Computed values

At the r2SCAN level, Zn2SiO4-V shows a mean on site force constant (Zn) of 147 N/m, a mean on site force constant (Si) of 661 N/m and a mean on site force constant (O) of 266 N/m.

At the r2SCAN shifted to the HSE06 gap + SOC level, C4H4O4Pb (P21/c, No. 14) shows a refractive index at 589 nm (at 29° from c) of 1.83, a refractive index at 589 nm (along b) of 1.83 and a refractive index at 589 nm (at 45° from a) of 1.91.

According to PBEsol+DMFT, Fe_Al in A15 AlV3 (1 out of 8) has a largest lasting moment of a d shell in the paramagnet of 0.433 μB and a largest instantaneous moment of a d shell of 1.945 μB.

According to r2SCAN+rVV10, YCa3Sb2 (Immm, No. 71) has a calculated band gap of 0.00 eV.